Simulation summary

TlPS₂Se₂ (P1, No. 1); DFT (LDA); volume of the conventional unit cell (Z = 1) 149.3 Å³
sodium orthogermanate (Na₄GeO₄) (P1̄, No. 2); DFT-r2SCAN; volume of the conventional unit cell (Z = 2) 241.7 Å³